Simulation summary

Compound & Space group & Theory & Bader partial charge averaged over Y sites [e] & Bader partial charge averaged over Ga sites [e] & Bader partial charge averaged over O sites [e] \\
\hline
Y$_4$Ga$_2$O & I4/mmm & r2SCAN meta-GGA & 1.56 & -2.34 & -1.55 \\